MgPt2Si2 (C2/m, monoclinic) by PBEsol -> Debye characteristic temperature from elastic data 322.4 K
Sr2CdPAs (Cmc2_1, orthorhombic) by SevenNet-0 (machine-learned potential) -> Debye characteristic temperature from elastic data 213.1 K
NbZn2Al (P4/mmm, tetragonal) by PBEsol -> Debye characteristic temperature from elastic data 483.7 K
Cr2N (Pbcn) by PBEsol -> Debye characteristic temperature from elastic data 705.3 K
Pt2AuCu2 (C2/m) by PET-OMat-S (machine-learned potential) -> Debye characteristic temperature from elastic data 225.2 K
RuIrGa2 (P4/mmm, tetragonal) by r2SCAN -> Debye characteristic temperature from elastic data 397.5 K
LaCo2Si (R-3m, rhombohedral) by HISS -> Debye characteristic temperature from elastic data 319.1 K
ScCuSTe (C2/m, monoclinic) by PBEsol -> Debye characteristic temperature from elastic data 284.3 K
ScAgSSe (R3m, rhombohedral) by PBEsol -> Debye characteristic temperature from elastic data 242.6 K
TiRh (Pmma) by PBEsol -> Debye characteristic temperature from elastic data 365.2 K; vs measured: TiRh (phase not stated): Debye temperature = 383 K (calorimetric)
MgBeZn4Se6 (P3m1, trigonal) by PBEsol -> Debye characteristic temperature from elastic data 279.2 K
Ta4Os2NiPdSn4 (I-4, tetragonal) by PBEsol -> Debye characteristic temperature from elastic data 304.1 K
ordered Ba0.5Ca0.5As6 (Pm, monoclinic) by PBEsol -> Debye characteristic temperature from elastic data 131.7 K
LiGaSe2 (I-42d) by HSE06 -> Debye characteristic temperature from elastic data 252.9 K
Na6O2ClBr (Cmmm, orthorhombic) by PBEsol -> Debye characteristic temperature from elastic data 374.4 K
Be2Mg2SeTe3 (R3m, rhombohedral) by PBEsol -> Debye characteristic temperature from elastic data 236.5 K